Computed values

Q: What does r²SCAN give for strontium chromium nitride (Sr5CrN5) (space group C2/m, No. 12)?
A: The elastic constant (C11) is 99.8 GPa, the elastic constant (C12) is 32.5 GPa, the elastic constant (C13) is 20.7 GPa, the elastic constant (C22) is 109 GPa, the elastic constant (C23) is 30.5 GPa and the elastic constant (C33) is 73.5 GPa.